Calculated properties

We ran r2SCAN on HgZn₆BeTe₈ in P4̄2m and found that its magnetic moment is 0.00 μB per atom.
We ran r2SCAN+rVV10 with HSE06 band edges on antisite Cd on the Rb sublattice (Cd_Rb) in K2NiF4-type rubidium tetrachlorocadmate and found that its emission width at 300 K (hole capture at charge -1) is 0.60 eV.